First-principles data

Crystal  Space group  Theory  Result
MoCrCo  Imma  r2SCAN  magnetization M 0.00 μB/atom
Y₂IrAgC  P4/mmm  r2SCAN  electronic density of states at the Fermi level N(E_F) 0.29 per eV per atom